Computed values

BiAuO3 (Pnma), at 600 K by r²SCAN+rVV10 -> median v_g (heat carriers, lowest-κ direction) 1.1 km/s, median heat-carrier lifetime in the least thermally conductive direction 8.3 ps
CrLiCl4 (Imma), at 300 kelvin by r²SCAN+U -> median velocity of phonons carrying heat along the best-conducting direction 2.5 km/s, κ-weighted median phonon lifetime for transport along the most conductive direction 4.5 ps